We ran r2SCAN + spin-orbit coupling on MgIn₂SnAs₄ (space group I4̄2m, No. 121) (remark: The undoped crystal's own electrons and holes change the coefficient by 10 μV/K or more up to 10¹⁸ per cm³ at 600 K and up to 10¹⁹ at 900 K, and the second set's often at heavier doping and lower temperature too. Those values hang on the gap, and on giving electrons and holes the same relaxation time. r2SCAN usually makes a gap too narrow. HSE06 gives these bands a gap of 0.85 eV) and found that its a-axis electrical conductivity per relaxation time σ/τ of the undoped material at room temperature is 2e-05 ×10¹⁸ per Ω m s, its a-axis electrical conductivity per relaxation time σ/τ of the undoped material at 600 K is 0.014 ×10¹⁸ per Ω m s, its a-axis electrical conductivity per relaxation time σ/τ of the undoped material at 900 K is 0.16 ×10¹⁸ per Ω m s, its c-axis electrical conductivity per relaxation time σ/τ of the undoped material at room temperature is 1.9e-05 ×10¹⁸ per Ω m s, its c-axis electrical conductivity per relaxation time σ/τ of the undoped material at 600 K is 0.014 ×10¹⁸ per Ω m s and its c-axis electrical conductivity per relaxation time σ/τ of the undoped material at 900 K is 0.15 ×10¹⁸ per Ω m s. We ran HSE06 on the point defect Bᵢ in Pb₆B₁₀O₂₁ (space group P1̄, No. 2) (remark: further charges may be stable) and found that its (3+/1+) level's depth below the conduction band minimum is 1.70 eV and its donor ionization energy (1+/0) is 1.08 eV. We ran PBEsol on BaCrNiAs₂ (space group I4̄m2, No. 119) (+1.2% biaxial strain in the (100) plane) and found that its lowest q = 0 optical phonon frequency ν_opt (minus sign if imaginary) is 84.83 cm⁻¹. When Ba₄Zn₃Si₅ (space group P6̄m2, No. 187) is calculated with r²SCAN, the C11 is 83.4 GPa, the C13 is 29.6 GPa, the C33 is 87.9 GPa and the C44 is 34.4 GPa. When the neutral point defect V(Te) in Al₂CTe (space group I4̄2d, No. 122) (Te-rich) is calculated with r²SCAN, the formation enthalpy is 3.33 eV. When La3AlCrS7 (space group P21) (at 600 K) is calculated with r²SCAN, the κ_ph ∥ a is 0.59 W/(m·K), the phonon thermal conductivity along b is 0.73 W/(m·K) and the lattice part of the thermal conductivity along c is 0.63 W/(m·K). We ran r²SCAN on YCu₂ScO₂Se₂ (space group P4mm, No. 99) and found that its refractive index for light polarized perpendicular to the c axis is 2.861 and its refractive index for light polarized along the c axis is 2.671. When CaMg₂Rh (space group Pnma, No. 62) is calculated with r²SCAN, the per-axis rms displacement of Ca atoms from equilibrium at 0 K is 0.055 Å, the per-axis rms displacement of Mg atoms from equilibrium at 0 K is 0.060 Å and the per-axis rms displacement of Rh atoms from equilibrium at 0 K is 0.043 Å. When MgHg3Se4 (space group Pc) (+2% uniaxial strain along [001], other dimensions held) is calculated with r²SCAN, the ⟨d_NN⟩ is 2.643 Å, the shortest Hg nearest-neighbour distance is 2.684 Å and the maximum first-shell bond length around mercury is 2.709 Å. We ran PBEsol on Zr₃N₂O₃ (space group Cmcm, No. 63) and found that its lowest q = 0 optical phonon frequency ν_opt (minus sign if imaginary) is 112.0 cm⁻¹, its one-third of the trace of the high-frequency dielectric tensor is 5.888 and its n_∞ (orientational average) is 2.426. We ran PBEsol on MgHf₂C (space group R3̄m, No. 166) and found that its lowest q = 0 optical phonon frequency ν_opt (minus sign if imaginary) is 124.6 cm⁻¹, its e-ph resistivity at room temperature (I ∥ ab) is 20.98 micro-ohm cm, its phonon-limited electrical resistivity ρ_c at room temperature is 43.50 micro-ohm cm, its electron-phonon interaction constant lambda is 0.289 and its electron MFP at room temperature is 9.406 nm. We ran r2SCAN+rVV10 on GaAlGe₂Si₄Te₂ (space group R3̄m, No. 166) and found that its ΔH_f is -0.17 eV per atom.